RuCuCo2Al4 (space group I4/mmm), neutral Cu_Ru defect, 32-atom simulation cell by vdW-DF2 → electronic DOS in a window of about ±0.4 eV centered on the Fermi energy 0.442 states/eV per atom
Be3MoN3 (space group Cmcm) by GAM → electronic DOS in a window of about ±0.4 eV centered on the Fermi energy 0.280 states/eV per atom
ZrPdTe4 (space group P-3m1), neutral Pd-on-Te antisite (next to 3 Pd), 24-atom cell by r2SCAN+rVV10 → electronic DOS in a window of about ±0.4 eV centered on the Fermi energy 0.355 states/eV per atom
ZrScSb (space group P4/nmm) by TM → electronic DOS in a window of about ±0.4 eV centered on the Fermi energy 0.895 states/eV per atom
PdNi2B (space group Cmcm), Ga substituting for B, 1 in 6 by BEEF-vdW → electronic DOS in a window of about ±0.4 eV centered on the Fermi energy 0.793 states/eV per atom
Ag8Al3 (space group C2/m) by MS1 → electronic DOS in a window of about ±0.4 eV centered on the Fermi energy 0.259 states/eV per atom
Ag4SnSe5 (space group I4/m), neutral Se_Ag defect, 40-atom simulation cell by DFT-PBEsol → electronic DOS in a window of about ±0.4 eV centered on the Fermi energy 0.451 states/eV per atom
Ag2SnSbTe4 (space group P2/m), neutral Te_Sb defect, 32-atom simulation cell by DFT-PBEsol → electronic DOS in a window of about ±0.4 eV centered on the Fermi energy 0.339 states/eV per atom
HfPd6Al (space group P4/mmm), Ag_Pd defect (next to 4 Hf and 8 Pd), on 1 of 24 sublattice sites by BEEF-vdW (remark: doubtful) → electronic DOS in a window of about ±0.4 eV centered on the Fermi energy 0.361 states/eV per atom
UIrSn (space group P-62m), Fe substituting for Ir (next to 6 Sn and 3 U), 11.1% Fe by DFT-PBEsol → electronic DOS in a window of about ±0.4 eV centered on the Fermi energy 1.870 states/eV per atom, spin polarization P close to the Fermi level 75.68 %, total spin magnetic moment of the cell 17.91 μ_B, largest local spin magnetic moment μ_spin 1.823 μ_B